DFT results

compound; space group; system; functional; remark; result
Ba₄Mn₃ZrO₁₂; R3̄m, no. 166; -; r2SCAN+U; -; "√⟨u²⟩ per Cartesian component for Ba at 298 K 0.080 angstrom; √⟨u²⟩ per Cartesian component for Mn at 298 K 0.057 angstrom; √⟨u²⟩ per Cartesian component for Zr at 298 K 0.056 angstrom; √⟨u²⟩ per Cartesian component for O at 298 K 0.081 angstrom"
Mg₃ZnSi₃As₆Se; R3, no. 146; -; r2SCANh; -; net spin moment 0.00 μ_B/atom
Hf₃S₄SeTe; P3m1, no. 156; -; LAK; doubtful: it includes the strain energy of another functional's geometry; formation energy per atom -1.59 eV/atom
PtSi₄P₄; P1, no. 1; -; DFT-HSE06; -; "computed min. direct gap 0.73 eV; computed energy gap including spin-orbit interaction 0.31 eV; computed minimum direct band gap with spin-orbit coupling 0.70 eV"
BaCoGa2; Cmcm; -; DFT-r2SCAN; -; "mean-field critical temperature 391 K; magnon bandwidth 165 meV"
TlNiTeO6; P42nm; -; r2SCAN+U; -; net spin moment 0.00 μ_B/atom
ScCoTiSi2; C2/m; +3% biaxial strain in the (100) plane, other dimensions held; DFT-r2SCAN; -; "average DOS within approximately ±0.2 eV of the Fermi level 0.601 states/eV per atom; strain energy E_s 26.71 meV/atom; average of the two in-plane principal stresses (tension taken as positive) 9.248 GPa"
C₂₀H₁₃NO₂; P2₁, no. 4; -; r2SCAN+SOC; -; "spin-orbit-induced spin splitting in the valence band 0.00 meV; conduction-band spin splitting Δ_c 0.00 meV"